According to r2SCAN, Ca5N [P-3m1, trigonal] has a cell volume V of 195.1 Å³ and a number of formula units Z of 1.
According to RPBE, Heusler Co2GeMn has a cell volume V of 193.8 Å³ and a number of atoms in the cell of 16.
According to PBE, monoclinic hafnium oxide [P21/c, monoclinic] has a cell volume V (Z = 4) of 140.0 Å³.
At the r²SCAN+rVV10 level, BiNbO6Sn2 [R3, rhombohedral] shows a cell volume V (hexagonal axes) of 527.8 Å³ and a number of atoms in the cell of 30.
At the HSE06+D3 level, AgCl31Re8Se8Te8 [P1, triclinic] shows a cell volume V of 1462 Å³, a number of formula units Z of 1 and a volume per atom of 26.11 Å³.
According to PBEsol, AsMoSi [P4/nmm, tetragonal] has a cell volume V (6 atoms) of 90.60 Å³ and a volume per atom of 15.10 Å³.
According to r2SCAN, Ag3Ca3PSb2 [P-6, hexagonal] has a cell volume V (Z = 1) of 207.8 Å³.
At the PET-OMat-S (machine-learned potential) level, AuC2Na [P4/mmm, tetragonal] shows a cell volume V of 75.71 Å³ and a number of atoms in the cell of 4.
At the bond-order (force field) level, wurtzite GaAs [P63mc] shows a cell volume V (4 atoms) of 90.86 Å³ and a volume per atom of 22.71 Å³.
According to PET-MAD-S 1.6 (machine-learned potential), TaNbMo6 [P4/mmm] has a cell volume V of 129.5 Å³, a number of atoms in the cell of 8 and a volume per atom of 16.19 Å³.
According to r²SCAN+D3(BJ), Br3Cl2HfIZr [P1, triclinic] has a cell volume V of 249.4 Å³, a number of formula units Z of 1 and a volume per atom of 31.17 Å³.
According to PET-OMat-S (machine-learned potential), Cr7Ni [Im-3m] has a cell volume V (16 atoms) of 183.7 Å³.
According to r2SCAN, HLi2O8P2Sc [P21, monoclinic] has a cell volume V (28 atoms) of 296.0 Å³.
According to r²SCAN+rVV10, Ba2TiSnS6 [P-3m1] has a cell volume V (Z = 1) of 239.6 Å³.
According to PBEsol, CuLaRhY [F-43m, cubic] has a cell volume V of 339.1 Å³ and a number of atoms in the cell of 16.
At the r2SCAN level, AuTa2 [Cmme, orthorhombic] shows a cell volume V (Z = 4) of 214.0 Å³ and a volume per atom of 17.83 Å³.
According to SevenNet-0 (machine-learned potential), MnFe3 [Pmmn] has a cell volume V of 86.02 Å³ and a number of formula units Z of 2.
According to PBEsol, Li4Ag4Se3S [Cm] has a cell volume V of 452.6 Å³, a number of formula units Z of 2 and a volume per atom of 18.86 Å³.
According to r2SCAN, As15Ga15MnSe [Cm, monoclinic] has a cell volume V (Z = 2) of 1491 Å³.
At the B3LYP level, CsMnBr3 [P63/mmc] shows a cell volume V (Z = 2) of 371.1 Å³.
According to MEAM (force field), manganese [Pm-3n, cubic] has a cell volume V (8 atoms) of 101.0 Å³.
At the MACE-MPA-0 (machine-learned potential) level, Al2As5In3 [Imm2, orthorhombic] shows a cell volume V of 538.7 Å³, a number of formula units Z of 2 and a volume per atom of 26.93 Å³.
According to r²SCAN+U, Al3Li5O10V2 [C2/m, monoclinic] has a cell volume V of 331.2 Å³ and a number of atoms in the cell of 40.
According to PET-OMat-S (machine-learned potential), AuPd3Sn6 [R-3m, rhombohedral] has a cell volume V (hexagonal axes) of 687.2 Å³, a number of atoms in the cell of 30 and a volume per atom of 22.91 Å³.